{"formula": "FrFe2Se3", "sg": "#63", "xc": "r2SCAN+rVV10", "net magnetic moment μ [μ_B/atom]": 0.0}
{"formula": "Rb2FeSnCl6", "sg": "#71", "xc": "r2SCAN+U+rVV10", "net magnetic moment μ [μ_B/atom]": 0.0}
{"formula": "ZrVCo4", "sg": "#216", "xc": "r2SCAN meta-GGA", "net magnetic moment μ [μ_B/atom]": 1.2}
{"formula": "Gd25Rh53", "sg": "#146", "xc": "r2SCAN meta-GGA", "net magnetic moment μ [μ_B/atom]": 2.2}
{"formula": "CePd2Al3In5", "sg": "#8", "case": "ε_biax = -1.5% in the (100) plane", "xc": "HSE06 hybrid DFT", "net magnetic moment μ [μ_B/atom]": 0.1}
{"formula": "BaIr2O6", "sg": "#162", "xc": "r2SCAN meta-GGA", "net magnetic moment μ [μ_B/atom]": 0.0}
{"formula": "ScMoO2", "sg": "#15", "xc": "r2SCAN+U", "net magnetic moment μ [μ_B/atom]": 0.0}
{"formula": "Rh2Ni3", "sg": "Immm", "case": "+1.5% biaxial strain in the (001) plane, other dimensions held", "xc": "GGA-PBEsol", "remark": "doubtful", "net magnetic moment μ [μ_B/atom]": 0.5}